Calculated properties

| crystal | symmetry | system | theory | F_vib(600 K, SCPH, MLIP) [meV per atom] | SCPH vibrational entropy S_vib at 600 K (MLIP) [J/(mol K)] | anharmonicity score at 600 K for classical nuclei from SCPH with an ML potential |
|---|---|---|---|---|---|---|
| Hg2CuAgAsI3 | Pmc2_1 | temperature: 600 | PET-MAD, anharmonic (SCPH), on a structure that the potential relaxed and DFT didn't | -276.4 | 556.0 | 0.53 |